Computed values

largely disordered Sr₃Rh–amorphous HfO₂ interface, with 7 interfacial O atoms per nm² / r2SCAN (remark: a learned potential made the glass) / work function of the parted electrode: 2.876 eV
crystalline TiAlC₂–amorphous HfO₂ interface, with 2 interfacial O atoms per nm² / r2SCAN (remark: a learned potential made the glass) / work function of the parted electrode: 4.523 eV / unrelaxed work of separation: 3.326 J/m²
crystalline HfTaN₂–amorphous ZrO₂ interface, with 4.5 interfacial O atoms per nm² / r2SCAN (remark: a learned potential made the glass) / work function of the parted electrode: 6.138 eV
crystalline Nb₃Au–amorphous HfO₂ interface, with 4.5 interfacial O atoms per nm² / r2SCAN (remark: a learned potential made the glass) / work function of the parted electrode: 4.751 eV / unrelaxed work of separation: 2.456 J/m²
crystalline Pt3W on amorphous HfO2 / r2SCAN (remark: a learned potential made the glass) / work function of the parted electrode: 5.240 eV / unrelaxed work of separation: 2.748 J/m²
Nb3Al on amorphous HfSiO4 / r2SCAN (remark: a learned potential made the glass) / work function of the parted electrode: 3.886 eV / unrelaxed work of separation: 1.270 J/m²
crystalline Zr₃YC₄–amorphous ZrO₂ interface, with 2 interfacial O atoms per nm² / r2SCAN (remark: a learned potential made the glass) / work function of the parted electrode: 4.325 eV / unrelaxed work of separation: 3.990 J/m²
FeSc on amorphous Al2O3 / r2SCAN (remark: a learned potential made the glass) / work function of the parted electrode: 3.00 eV / unrelaxed work of separation: 3.41 J/m²
Ti3Ni on amorphous Al2O3 / r2SCAN (remark: a learned potential made the glass) / work function of the parted electrode: 3.556 eV / unrelaxed work of separation: 3.816 J/m²
Sn₃Y–amorphous HfO₂ interface / r2SCAN (remark: a learned potential made the glass) / work function of the parted electrode: 3.326 eV / unrelaxed work of separation: 1.281 J/m²
crystalline Mo₃Ni–amorphous Al₂O₃ interface, with 2 interfacial O atoms per nm² / r2SCAN (remark: a learned potential made the glass) / work function of the parted electrode: 4.727 eV / unrelaxed work of separation: 2.054 J/m²
PdSb–amorphous ZrO₂ interface / r2SCAN (remark: a learned potential made the glass) / work function of the parted electrode: 4.574 eV / unrelaxed work of separation: 0.182 J/m²
La3Cr on amorphous Al2O3 / r2SCAN (remark: a learned potential made the glass) / work function of the parted electrode: 2.657 eV
crystalline TiZrC2 on amorphous HfSiO4 with 7 O/nm² between them / r2SCAN (remark: a learned potential made the glass) / work function of the parted electrode: 4.687 eV
crystalline BeNi–amorphous HfO₂ interface / r2SCAN (remark: a learned potential made the glass) / work function of the parted electrode: 4.598 eV / unrelaxed work of separation: 2.425 J/m²